First-principles data

Li6NiCo(CO3)2(PO4)2 in Pm was studied in r2SCAN+U, where its ΔEf equals -2.17 eV/atom. In the lab, CoSi2 (Fm-3m) shows a formation enthalpy of -100 kJ/mol. Within LDA, CaF2-type cobalt disilicide is found to have a ΔEf of -0.62 eV/atom. Within r2SCAN, BeZnGe2As4 in I-4 is found to have a ΔEf of -0.23 eV/atom. Within rev-vdW-DF2, SnSi₂₃Se₄₈ in C2 is found to have a ΔEf of -0.36 eV/atom. Ga₄Pt₂MgSr in Amm2 was studied in r2SCAN, where its ΔEf equals -0.67 eV/atom. Ag₃Sr₂BaO₆ in C2/m was studied in SOGGA, where its ΔEf equals -1.52 eV/atom. Within r2SCAN, Sr2MgPt2Al in Ibam is found to have a ΔEf of -0.87 eV/atom. Within WC, TiAg₄Te₃S in Cm (remark: doubtful: it includes the strain energy of another functional's geometry) is found to have a ΔEf of -0.21 eV/atom. Ag2MoI4O14 in C2/c was studied in r2SCAN+rVV10, where its ΔEf equals -0.68 eV/atom. CuRh₄Nb₃ in Pmma was studied in r2SCAN, where its ΔEf equals -0.40 eV/atom. ilmenite-type zinc metagermanate was studied in PBEsol, where its ΔEf equals -1.68 eV/atom. Within PBEsol, Nb₂InScO₈ in P2 (periodic 1/1 multilayer) is found to have a ΔEf of -2.66 eV/atom. indium tantalate in C2/m was studied in r2SCAN, where its ΔEf equals -2.58 eV/atom. AlGa₅Y in P4/mmm was studied in LDA (remark: doubtful: it includes the strain energy of another functional's geometry), where its ΔEf equals -0.27 eV/atom. In2CS in I-42d was studied in OFR2, where its ΔEf equals -0.01 eV/atom. Within r2SCAN, Al₂Co₄FeZr in I4₁/amd is found to have a ΔEf of -0.40 eV/atom. gallium tantalate in I4₁md was studied in HSE06, where its ΔEf equals -2.53 eV/atom. Within r2SCAN, CoIrZn in I4mm is found to have a ΔEf of -0.06 eV/atom. strontium aluminum niobate in Fm3̄m was studied in HSE06+D3, where its ΔEf equals -3.22 eV/atom. Within PBEsol, Ni₃SrO₄ in Pm3̄n is found to have a ΔEf of -1.33 eV/atom. Within LAK, cadmium metastannate in R3̄c (remark: doubtful: it includes the strain energy of another functional's geometry) is found to have a ΔEf of -1.75 eV/atom. Sr₂Mn₂CmO₇ in I4/mmm was studied in r2SCAN+U, where its ΔEf equals -2.79 eV/atom. Within PBEsol, AlCuSeS in P4̄ is found to have a ΔEf of -0.71 eV/atom. Within r2SCAN, Al₆AgLa₂Si₄ in R3̄m is found to have a ΔEf of -0.36 eV/atom.